When Ba5Au2N2 in #12 is calculated with r2SCAN+rVV10, the N(EF) including spin-orbit coupling is 0.29 per eV per atom. We ran DFT (r2SCAN) on Ta4AlSi in #97 and found that its N(EF) including spin-orbit coupling is 0.62 per eV per atom and its E_coh (SOC) is 6.82 eV per atom. We ran DFT (r2SCAN) on Hf2ZrIrAu2Ga3 in Amm2 and found that its N(EF) including spin-orbit coupling is 0.38 per eV per atom. We ran DFT (r2SCAN) on Ca2Au4Zn3Ge in #115 and found that its N(EF) including spin-orbit coupling is 0.36 per eV per atom.